DFT (LDA) gives cubic Cl3 Cr1 (No. 221) (remark: not the ground state) a net magnetic moment per formula unit of 3.0 μB.

r2SCAN+rVV10 predicts that herzenbergite (SnS) has a net magnetic moment per formula unit of 0.00 μB.

r2SCAN+rVV10 predicts that trigonal Bi2 Na1 Zn2 (No. 164) has a net magnetic moment per formula unit of 0.00 μB.

DFT (r2SCAN) predicts that Ag16Cd7VSi8O32 (P1) (remark: the magnetic order is undecided) has a net magnetic moment per formula unit of 1.99 μB.

r2SCAN+rVV10 gives orthorhombic Ge1 I3 In1 (No. 62) a net magnetic moment per formula unit of 0.00 μB.

DFT (r2SCAN) predicts that tetragonal Ca1 Ge1 Li2 Se4 (No. 121) has a net magnetic moment per formula unit of 0.00 μB.

DFT (r2SCAN) predicts that orthorhombic Ag1 O5 Ti2 (No. 63) has a net magnetic moment per formula unit of 0.00 μB.

DFT (r2SCAN) gives tetragonal Ba9 H1 In4 (No. 87) a net magnetic moment per formula unit of 0.4 μB.

DFT-PBEsol gives orthorhombic Ag3 Au2 Sn1 (No. 70) a net magnetic moment per formula unit of 0.00 μB.

OFR2 gives monoclinic Ga5 Ge7 Mo2 Nb1 Ti3 (No. 5) a net magnetic moment per formula unit of 0.00 μB.

r2SCAN+rVV10 predicts that TaMoCo3Cu (R3m) (remark: another spin order may be lower) has a net magnetic moment per formula unit of 6.59 μB.

DFT (r2SCAN) gives hexagonal La1 Ru2 (No. 194) a net magnetic moment per formula unit of 0.00 μB.